- IrO2 [#136], uniaxial strain ε = -2% along [110]: DFT-PBEsol lowest ω_opt(Γ) (< 0 if imaginary) 169.4 1/cm
- KLaScOsO6 [P1]: DFT (r2SCAN) calculated band-gap energy 0.72 eV
- FeTiSb4 [#97]: SevenNet-l3i5 (machine-learned potential) lowest ω_opt(Γ) (< 0 if imaginary) -140.1 1/cm
- PaRhSi3 [I4mm]: DFT (r2SCAN) density 8.31 g/cm³, E_hull (compound itself excluded from the hull) 40 meV per atom, E_coh 5.82 eV per atom, DOS(EF) 0.55 per eV per atom